First-principles data

WF4 in I4/mmm / rVV10 / volume of the unit cell 127.7 Å³ / number of formula units Z 2
V3Pd2 in No. 139 / r2SCAN / unit cell volume (Z = 2) 140.7 Å³
GeSbS in No. 2 / r2SCAN+rVV10 / cell volume V 163.6 Å³ / number of formula units Z 2
Zr3MoIn2C2 in No. 156 / HSE06 / unit cell volume 137.3 Å³ / number of atoms in the cell 8
2H-MoSe2 in P63/mmc / r2SCAN+rVV10 / unit-cell volume (6 atoms) 124.3 Å³
SrW4Ge in No. 187 / r2SCAN / unit-cell volume 117.0 Å³ / number of atoms in the cell 6 / volume per atom 19.50 Å³
LaLu3S4TeSe in No. 1 / PET-OMAD-S (machine-learned potential) / unit cell volume 281.4 Å³ / number of atoms in the cell 10 / volume per atom 28.14 Å³
AgCu2AuSn2 in No. 107 / PET-OMat-S (machine-learned potential) / cell volume V (12 atoms) 224.7 Å³
Ga3P2As in No. 156 / PBEsol / cell volume 125.4 Å³ / number of formula units Z 1
CaMg5SbAs3 in P3m1 / r2SCAN / unit cell volume 234.7 Å³ / number of atoms in the cell 10
Cd2SnSiAs4 in I-4 / HISS / unit cell volume 410.5 Å³ / number of formula units Z 2
MnFe in No. 123 / PBEsol (remark: doubtful) / conventional cell volume (2 atoms) 20.39 Å³ / volume per atom 10.19 Å³
Rb4Re2O9 in No. 1 / r2SCAN / volume of the conventional unit cell (Z = 1) 304.3 Å³
Ir4P5N3 in No. 1 / PBEsol / unit cell volume 153.1 Å³ / number of atoms in the cell 12
YbPd4Pt in No. 65 / PBEsol / cell volume V (12 atoms) 206.6 Å³
Hf6NiAs2 in No. 189 / HSE06 / unit cell volume (9 atoms) 169.0 Å³
LiTiO2 in No. 141 / r2SCAN / unit cell volume (Z = 4) 137.9 Å³ / volume per atom 8.620 Å³
KBrI6 in No. 166 / PBEsol / cell volume (hexagonal axes) 1110 Å³ / number of formula units Z 3
ordered ZnSe0.5Te0.5 in No. 156 / PBEsol+D3 / unit cell volume (4 atoms) 97.34 Å³
rock-salt GeS in Fm-3m / r2SCAN / cell volume V (Z = 4) 157.0 Å³ / volume per atom 19.63 Å³
ordered Mg0.25Hg0.25Zn0.375Cd0.125S in No. 6 / r2SCAN / cell volume V (16 atoms) 361.1 Å³ / volume per atom 22.57 Å³
PbH3BCl5NSi in No. 11 / rVV10 / cell volume V 503.2 Å³ / number of atoms in the cell 24 / volume per atom 20.97 Å³
Cu2Mn3Te4 in No. 121 / r2SCANh / unit cell volume 478.6 Å³ / number of atoms in the cell 18
TiRuRhB in No. 216 / r2SCAN / conventional cell volume 193.9 Å³ / number of formula units Z 4